Simulation summary

| Compound | Space group | Functional | Result |
|---|---|---|---|
| YPd6Ge4 | P-6m2 | r2SCAN | field gradient Vzz (Y) -4.34 ×10²¹ V/m²; field gradient's asymmetry (Y) 0.00 |
| RaZn2Si2O7 | Cmcm | r2SCAN | field gradient Vzz (Si) 3.06 ×10²¹ V/m²; field gradient's asymmetry (Si) 0.63 |
| ZnIn2Te4 | P-42m | r2SCAN+rVV10 | field gradient Vzz (Zn) 0.78 ×10²¹ V/m²; field gradient's asymmetry (Zn) 0.00; quadrupole coupling size (Zn) 2.31 MHz; highest NQR line (Zn) 0.692 MHz; field gradient Vzz (In) -1.46 ×10²¹ V/m²; field gradient's asymmetry (In) 0.35 |
| PbB2O3F2 | P31m, no. 157 | r2SCAN | field gradient Vzz (Pb) -21.5 ×10²¹ V/m²; field gradient's asymmetry (Pb) 0.00; field gradient Vzz (B) 0.78 ×10²¹ V/m²; field gradient's asymmetry (B) 0.00; quadrupole coupling size (B) 0.767 MHz; highest NQR line (B) 0.383 MHz |
| Na3Mn2Se4 | C2/c | r2SCAN+rVV10 | field gradient Vzz (Mn) 3.66 ×10²¹ V/m²; field gradient's asymmetry (Mn) 0.29; quadrupole coupling size (Mn) 29.2 MHz; highest NQR line (Mn) 8.61 MHz |
| RuPt2 | Cmcm | r2SCAN | field gradient Vzz (Ru) -1.13 ×10²¹ V/m²; field gradient's asymmetry (Ru) 0.83; quadrupole coupling size (Ru) 12.5 MHz; highest NQR line (Ru) 3.41 MHz |
| YMg2Bi2 | P-3m1 | r2SCAN+rVV10 | field gradient Vzz (Y) -0.55 ×10²¹ V/m²; field gradient's asymmetry (Y) 0.00; field gradient Vzz (Mg) -0.15 ×10²¹ V/m²; field gradient's asymmetry (Mg) 0.00; quadrupole coupling size (Mg) 0.739 MHz; highest NQR line (Mg) 0.222 MHz |
| CaCuAs2O7 | P21/c | r2SCAN+U | field gradient Vzz (Ca) 2.84 ×10²¹ V/m²; field gradient's asymmetry (Ca) 0.91; quadrupole coupling size (Ca) 2.80 MHz; highest NQR line (Ca) 0.546 MHz; field gradient Vzz (Cu) -18.2 ×10²¹ V/m²; field gradient's asymmetry (Cu) 0.33 |
| NbMnNi2 | P4/mmm, no. 123 | r2SCAN | field gradient Vzz (Nb) -0.13 ×10²¹ V/m²; field gradient's asymmetry (Nb) 0.00; quadrupole coupling size (Nb) 0.988 MHz; highest NQR line (Nb) 0.165 MHz; field gradient Vzz (Mn) 0.33 ×10²¹ V/m²; field gradient's asymmetry (Mn) 0.00 |
| Ru2AlP | Cmcm, no. 63 | r2SCAN | field gradient Vzz (Ru) -0.34 ×10²¹ V/m²; field gradient's asymmetry (Ru) 0.56; quadrupole coupling size (Ru) 3.73 MHz; highest NQR line (Ru) 1.06 MHz; field gradient Vzz (Al) -0.42 ×10²¹ V/m²; field gradient's asymmetry (Al) 0.04 |
| La-123 (LaBCO) | - | r2SCAN | field gradient Vzz (Ba) -10.0 ×10²¹ V/m²; field gradient's asymmetry (Ba) 0.72; quadrupole coupling size (Ba) 57.3 MHz; highest NQR line (Ba) 31.0 MHz; field gradient Vzz (La) -12.9 ×10²¹ V/m²; field gradient's asymmetry (La) 0.19 |
| TlLa5Se8 | I-4, no. 82 | r2SCAN+rVV10 | field gradient Vzz (Tl) 7.31 ×10²¹ V/m²; field gradient's asymmetry (Tl) 0.00 |